DFT results

With r²SCAN+rVV10, we obtain for a-Pb-Ba-Bi-O (cation ratio Pb:Ba:Bi = 50:35:15) (remark: a learned potential made the glass) an electronic dielectric constant of 4.64 and a static dielectric constant κ of 15.7. Calculations on Ga2RhHf2 in P4/mbm with r²SCAN yield a Vzz at the Hf nucleus of -14.0 ×10²¹ V/m², a η of the EFG at Hf of 0.36, an absolute value of eQV_zz/h at the hafnium nucleus of 1140 MHz, a highest nuclear quadrupole resonance frequency of hafnium of 241 MHz, a Vzz at the Rh nucleus of 2.70 ×10²¹ V/m² and a η of the EFG at Rh of 0.00.